When amorphous Hf39Al38Zr23 oxide is calculated with r²SCAN+rVV10 (remark: a learned potential made the glass), the material density is 6.441 g/cm^3, the Young's modulus is 139.782 GPa, the mean coordination of the cations is 5.712, the average bond length is 2.020 angstrom and the per-atom formation energy is -3.518 eV atom⁻¹.
When the cerium plutonium oxide Ce3Pu2O9 (I-4m2) is calculated with DFT (r2SCAN), the total DOS at the Fermi energy calculated with SOC is 1.04 per eV per atom.